| formula | space group | functional | result |
|---|---|---|---|
| MgPt₂In | I4/mmm, No. 139 | PBEsol | conventional cell volume 130.2 Å³; number of formula units Z 2 |
| As | R-3m | PBE+D3 | conventional cell volume (hexagonal axes, 3 atoms) 60.42 Å³ |